DFT results

| compound | symmetry | measured | method | result |
|---|---|---|---|---|
| tetragonal La6FeBr10 | P4_1 | - | r2SCAN+rVV10 shifted to the HSE06 gap | static index of refraction (electronic only) 2.62; clamped-ion dielectric permittivity ε(∞) 6.88; index of refraction at 589 nm 2.76; long-wavelength birefringence 0.027; refractive-index anisotropy at 589 nm 0.182; direct absorption onset at α = 1 μm⁻¹ 1.31 eV |
| cotunnite HfO2 | Pnma | HfO2 (phase not stated): refractive index 2.122 (at 589 nm), electronic permittivity 4 (from refractive index squared) | r2SCAN shifted to the HSE06 gap | static index of refraction (electronic only) 2.22; clamped-ion dielectric permittivity ε(∞) 4.94; index of refraction at 589 nm 2.26; long-wavelength birefringence 0.025; refractive-index anisotropy at 589 nm 0.027; Abbe coefficient 49 |